First-principles data

Crystal	Space group	System	Functional	Li vacancy migration barrier for 3D diffusion (HSE06) [eV]
Li₅AlHF₇	P2₁3, No. 198	ion: Li, by: vacancy, directions: 3	a search for hops corrected in HSE06 (with a learned potential, which alone relaxed some or all structures)	0.17